Simulation summary

In<sub>6</sub>Ni<sub>3</sub>La (Pmmn) by r2SCAN -> ε″ (interband, 0.5 eV) 66, ε″ (interband, 0.75 eV) 35, ε″ (interband, 1 eV) 28, ε″ (interband, 1.25 eV) 29, ε″ (interband, 1.5 eV) 26, ε″ (interband, 2 eV) 20
NiSmGe<sub>2</sub> (Cmcm) by r2SCAN -> ε″ (interband, 3 eV) 13, ε″ (interband, 5 eV) 11